{"compound": "monoclinic La2SiO5 (lanthanum monosilicate)", "space_group": "C2/c, monoclinic", "method": "r2SCAN meta-GGA", "bulk over shear modulus": 1.88, "longitudinal sound speed [km/s]": 4.65, "transverse sound speed [km/s]": 2.59, "mean sound speed [km/s]": 2.89, "Debye temperature [K]": 339, "minimum lattice thermal conductivity [W/(m K)]": 0.85}
{"compound": "MnInF4", "space_group": "P-1", "method": "r2SCAN+U", "bulk over shear modulus": 3.58, "longitudinal sound speed [km/s]": 4.90, "transverse sound speed [km/s]": 2.21, "mean sound speed [km/s]": 2.49, "Debye temperature [K]": 318, "minimum lattice thermal conductivity [W/(m K)]": 0.95}
{"compound": "orthorhombic Sb2SeY3", "space_group": "Immm, orthorhombic", "method": "r2SCAN+rVV10", "remark": "metallic, and in good metals electrons carry most of the heat", "bulk over shear modulus": 1.60, "longitudinal sound speed [km/s]": 4.70, "transverse sound speed [km/s]": 2.74, "mean sound speed [km/s]": 3.04, "Debye temperature [K]": 300, "minimum lattice thermal conductivity [W/(m K)]": 0.62}
{"compound": "Ti4ZnGe7", "space_group": "I-4m2", "method": "r2SCAN meta-GGA", "remark": "metallic, and in good metals electrons carry most of the heat", "bulk over shear modulus": 1.41, "longitudinal sound speed [km/s]": 5.89, "transverse sound speed [km/s]": 3.56, "mean sound speed [km/s]": 3.94, "Debye temperature [K]": 466, "minimum lattice thermal conductivity [W/(m K)]": 1.1}